Simulation summary

crystal  space group  case  functional  result
Sm₂Ta₂O₇Cl₂  C2/m  -  r2SCAN meta-GGA  strongest infrared line wavenumber 220 cm^-1; intensity of the strongest IR band 2752 km/mol; sum of IR intensities 15995 km/mol; largest ω_LO among the polar modes 916 cm^-1
ZnInF₃  Pm-3m  -  r2SCAN meta-GGA  rigidity modulus 30.8 GPa; Young's modulus 82.5 GPa; Poisson's ratio ν 0.34; volumetric mass density 5.65 g cm⁻³; B 85.8 GPa; universal anisotropic index 0.00
CoIr₇  Fm-3m  Ir vacancy diffusion, path: the easiest  r²SCAN on a learned potential's paths  activation barrier for hopping 2.52 eV
C₃₂H₁₆Cl₂N₈Sn  P-1  -  r²SCAN+rVV10  electric field gradient V_zz at Sn 14.2 ×10²¹ V/m²; electric field gradient asymmetry η at the tin nucleus 0.13; electric field gradient V_zz at Cl 12.7 ×10²¹ V/m²; electric field gradient asymmetry η at the chlorine nucleus 0.06; Cl NQCC (absolute value) 25.2 MHz; highest nuclear quadrupole resonance frequency of chlorine 12.6 MHz